Calculated properties

FeMn2Sn3 [Cmmm, no. 65]; r2SCAN; volume of the conventional unit cell: 233.0 Å³; number of formula units Z: 2
Au6SiSr [R-3m, no. 166]; MACE-MPA-0 (machine-learned potential); volume of the conventional unit cell (hexagonal axes): 538.6 Å³; number of atoms in the cell: 24
Ga3RhY8 [P63mc, no. 186]; r2SCAN; volume of the conventional unit cell: 618.7 Å³; number of formula units Z: 2
Tl2CrTiCl6 [P1]; r2SCAN; volume of the conventional unit cell: 524.4 Å³; number of formula units Z: 2; volume per atom: 26.22 Å³
LaIrAl [P4/nmm]; PBE; volume of the unit cell: 131.6 Å³; number of formula units Z: 2
B3 aluminum arsenide; GFN1-xTB (tight binding); cell volume V: 173.5 Å³; number of atoms in the cell: 8
STO [Imma, no. 74]; LDA; unit-cell volume (20 atoms): 230.1 Å³; volume per atom: 11.51 Å³
C3Ge7 [Imm2, no. 44]; r2SCAN; unit cell volume: 316.3 Å³; number of atoms in the cell: 20
Co2NiPd [P4/nmm]; PBEsol; volume of the conventional unit cell (8 atoms): 92.21 Å³
dhcp aluminum [P63/mmc, no. 194]; PBEsol; cell volume (4 atoms): 64.98 Å³; volume per atom: 16.24 Å³
GdOPZn [R-3m, no. 166]; r2SCAN; unit cell volume (hexagonal axes): 403.9 Å³; number of atoms in the cell: 24
LiPS3 [C2/m, no. 12]; PBE; volume of the conventional unit cell: 439.3 Å³; number of formula units Z: 4
Al2GaN3 [P63mc, no. 186]; SevenNet-l3i5 (machine-learned potential); conventional cell volume: 131.8 Å³; number of formula units Z: 2
GaLuSn [Imma, no. 74]; PBE; volume of the unit cell (12 atoms): 279.7 Å³
Ta3Pd [Pm-3n]; HSE06; conventional cell volume (8 atoms): 137.7 Å³; volume per atom: 17.21 Å³
STeZn2 [I-42d, no. 122]; HSE06; volume of the conventional unit cell: 385.3 Å³; number of formula units Z: 4